ordered Mg0.75Zn0.25Se0.75Te0.25 in Pm by evGW0@r2SCAN → calculated smallest direct gap 3.597 eV
C30H24CdN4O8 in P-1 by r2SCAN + SOC → spin-splitting energy ΔE (VB) 0.00 meV, spin-splitting parameter α of the valence band 0.00 eV Å, conduction-band spin splitting 0.00 meV, coefficient α of the linear-in-k spin splitting in the conduction band 0.00 eV Å
amorphous Si58B42 oxynitride with 36% N by r2SCAN+rVV10 (remark: a learned potential made the glass) → harmonic lattice specific heat CV at 100 K 0.243 J/g·K, harmonic lattice specific heat CV at 150 K 0.398 J/g·K, harmonic lattice specific heat CV at 200 K 0.537 J/g·K, harmonic lattice specific heat CV at 250 K 0.661 J/g·K, harmonic lattice specific heat CV at 300 K 0.768 J/g·K, harmonic lattice specific heat CV at 400 K 0.937 J/g·K
Sr6AsP2At3 in C2/m by HSE → electron band mass 0.19 m_e
NaTmBr4 in P2/m by r2SCAN+rVV10 → formation energy -2.00 eV/atom
dhcp Pd in P63/mmc by GFN1-xTB (tight binding) → lowest zone-center optical phonon frequency (negative if imaginary) 39.13 1/cm
Ba3MoN3 in P63/m by HSE → magnetic moment per atom 0.00 μ_B/atom
Na2PtO3 in Fddd by r²SCAN → average partial charge on sodium by Bader partitioning 0.87 e, average partial charge on platinum by Bader partitioning 1.50 e, average partial charge on oxygen by Bader partitioning -1.08 e
Nb5Si3 in I4/mcm, (310) surface by r²SCAN → surface energy 2.57 J/m²
YScO3(001)/Al(110) junction by r2SCAN+rVV10 (remark: this method missed its lab check) → bulk static dielectric constant of the film material along the film normal 23.9, surface-normal component of the film material's bulk electronic dielectric tensor 4.44
Sc2FePd in P4/mmm by r²SCAN → N(EF) 0.90 per eV per atom
CdTaNO2 in P4mm by HISS+SOC → calculated VBM–CBM gap 2.25 eV
TiV3Ru4 in Pmmm by r²SCAN → T_Curie 324 K, MFA critical temperature Tc 379 K, paramagnetic Curie–Weiss temperature 378 K, bandwidth of the spin-wave dispersion 517 meV
In3CrF6 in Fm-3m by r2SCAN+U → calculated minimum direct energy gap 2.24 eV
Ba2CaBi2 in P-3m1 by PBEsol+D3(BJ) → bulk elastic modulus 30 GPa
Rb2NaBiCl6 in P21/c by r2SCAN+rVV10 → formation energy -1.90 eV/atom